Calculations on the trigonal SrMg2As2 (0001)/palmierite-type barium orthovanadate (0001) heterojunction with r2SCAN+rVV10 with HSE06 band edges yield a band offset VBM(SrMg2As2) − VBM(Ba3V2O8) of 3.96 eV and a band offset CBM(SrMg2As2) − CBM(Ba3V2O8) of 0.47 eV.
With DFT (r2SCAN), we obtain for Ag7BiF12 (R-3) a Fermi-level density of states of 0.47 per eV per atom.
Calculations on SrCaNiGa (R3m, No. 160) with r2SCAN+rVV10 yield a visible light transmittance of a 10 nm film of 49 %, an energy width ΔE of the hyperbolic window of 0.00 eV and an average imaginary part of the interband relative permittivity (800–2500 nm) of 21.
Calculations on the (110) surface of Cu3Si (Pm-3m, No. 221) (terminated by half a plane of CuSi over 2 Cu) with DFT (r2SCAN) yield an isotropic part of the surface stress tensor (positive for tension) of 2.5 N/m.